When Nb4AuC2Sb [P-6m2] is calculated with r2SCAN, the formation energy relative to the convex hull is 52 meV per atom, the cohesive energy per atom is 6.33 eV per atom, the DOS at E_F is 0.35 per eV per atom, the bare Sommerfeld coefficient is 6.56 mJ/(mol K²), the density is 9.59 g/cc and the ΔH_f (incl. SOC) is -0.466 eV per atom.
When Sc4IrPd2Zn [R-3m] is calculated with r2SCAN, the formation energy relative to the convex hull is 4 meV per atom, the cohesive energy per atom is 4.96 eV per atom, the DOS at E_F is 0.54 per eV per atom, the bare Sommerfeld coefficient is 10.24 mJ/(mol K²), the density is 7.62 g/cc and the ΔH_f (incl. SOC) is -0.845 eV per atom.
We ran r2SCAN, harmonic, at constant volume on RhSn [P-62m] and found that its constant-volume heat capacity at 298 K (r2SCAN, harmonic approximation) is 47.6 J/(mol K).
We ran r2SCAN on HfNiB4 [Pbam] and found that its formation energy relative to the convex hull is 49 meV per atom, its cohesive energy per atom is 6.53 eV per atom, its DOS at E_F is 0.29 per eV per atom, its bare Sommerfeld coefficient is 4.14 mJ/(mol K²), its density is 8.91 g/cc and its ΔH_f (incl. SOC) is -0.565 eV per atom.
We ran PBEsol+DMFT on PdAu2In [Fm-3m] and found that its linear specific heat coefficient γ is 3.016 mJ/(mol K²).
When L21 ScAu2In is calculated with r2SCAN, the formation energy relative to the convex hull is 17 meV per atom, the cohesive energy per atom is 4.00 eV per atom, the DOS at E_F is 0.43 per eV per atom, the bare Sommerfeld coefficient is 4.04 mJ/(mol K²), the density is 12.02 g/cc and the ΔH_f (incl. SOC) is -0.698 eV per atom.
We ran r2SCAN on MnNiAl12 [Amm2] and found that its formation energy relative to the convex hull is 44 meV per atom, its cohesive energy per atom is 3.78 eV per atom, its DOS at E_F is 0.34 per eV per atom, its bare Sommerfeld coefficient is 11.3 mJ/(mol K²) and its density is 3.46 g/cc.
We ran PBEsol+DMFT on TlRhSe2 [R-3m] and found that its linear specific heat coefficient γ is 3.008 mJ/(mol K²).